Computed values

When intermetallic Fe2Co2Al7 in C2/m, no. 12 is calculated with r²SCAN, the Wulff shape elongation is 1.16, the equilibrium crystal shape (ECS) flatness is 1.051, the proportion of the equilibrium particle surface occupied by the dominant facet type is 24 %, the mean specific surface energy of the Wulff polyhedron is 1.76 J/m^2, the formation energy E_f of 5 nm NPs is -0.116 eV/atom and the degree of sphericity of the equilibrium crystal habit is 0.95.